First-principles data

scheelite O4TbV / r²SCAN (remark: 4f moments left out) / magnetic moment 0.00 μB/formula unit
tetragonal BaMgRbSbSr3Te4 (space group No. 129) / r²SCAN / magnetic moment 0.00 μB/formula unit
tetragonal GaNSr2Ti (space group No. 123) / optPBE-vdW (remark: another spin order may be lower) / magnetic moment 1.05 μB/formula unit
orthoferrite FeO3Tm / r²SCAN (remark: 4f moments left out) / magnetic moment 0.00 μB/formula unit
chalcopyrite AgFeSe2 (space group No. 122) / HSEsol / magnetic moment 0.00 μB/formula unit
tetragonal EuSe2 (space group No. 129) / GGA-PBEsol / magnetic moment 6.32 μB/formula unit
orthorhombic NbS8Ta2V (space group No. 47) / LDA (remark: another spin order may be lower) / magnetic moment 0.53 μB/formula unit
tetragonal Rh8Ru (space group No. 139) / r²SCAN / magnetic moment 0.00 μB/formula unit
orthorhombic Pt6TaV (space group No. 65) / HSE12s (remark: another spin order may be lower) / magnetic moment 1.93 μB/formula unit
Be5CN2 (space group I-4m2) / GGA-PBE / magnetic moment 0.00 μB/formula unit
tetragonal FeGaTi (space group No. 107) / r²SCAN+SOC (remark: doubtful; another spin order may be lower) / magnetic moment 0.82 μB/formula unit
tetragonal InThTl2 (space group No. 123) / r²SCAN / magnetic moment 0.00 μB/formula unit
trigonal Cu5FTe2 (space group No. 164) / r²SCAN+rVV10 / magnetic moment 0.00 μB/formula unit
tetragonal Co2Lu (space group No. 141) / PBEsol+SOC / magnetic moment 1.77 μB/formula unit
monoclinic CaCu3O4 (space group No. 10) / r²SCAN+U / magnetic moment 0.00 μB/formula unit
Fe2Co4BeAs (space group P4/mmm) / r²SCAN / magnetic moment 11.00 μB/formula unit
orthorhombic AgAsSe2 (space group No. 55) / r²SCAN / magnetic moment 0.00 μB/formula unit
tetragonal Cu3Se4Si (space group No. 121) / r²SCAN / magnetic moment 0.00 μB/formula unit
orthorhombic B6La3Ru8 (space group No. 69) / r²SCAN / magnetic moment 0.00 μB/formula unit
MgTiGa2B3 (space group R-3m) / r²SCAN / magnetic moment 0.00 μB/formula unit
tetragonal Mn4SnV5 (space group No. 123) / r²SCAN / magnetic moment 1.43 μB/formula unit
rhombohedral C2NbZr (space group No. 166) / GGA-PBE / magnetic moment 0.00 μB/formula unit
rock salt CrN (space group No. 225) / GGA-PBEsol (remark: not the ground state) / magnetic moment 1.84 μB/formula unit
trigonal NbS3V (space group No. 165) / r²SCAN+rVV10 / magnetic moment 0.00 μB/formula unit
orthorhombic BiGaS3 (space group No. 40) / HSE06+D3 / magnetic moment 0.00 μB/formula unit
orthorhombic Ir3LaSi2 (space group No. 66) / r²SCAN / magnetic moment 0.00 μB/formula unit
orthorhombic BaCu2In2Se5 (space group No. 17) / HSEsol / magnetic moment 0.00 μB/formula unit
L21 Co2FeGe / HSE / magnetic moment 6.0 μB/formula unit
BaBi2O2F4 (space group I4/mmm) / HSEsol / magnetic moment 0.00 μB/formula unit
hexagonal CGeV2 (space group No. 194) / PBE0 / magnetic moment 0.00 μB/formula unit
monoclinic CuO4P (space group No. 15) / r²SCAN+rVV10 / magnetic moment 0.00 μB/formula unit
tetragonal As4Be2GeSn (space group No. 82) / r²SCAN / magnetic moment 0.00 μB/formula unit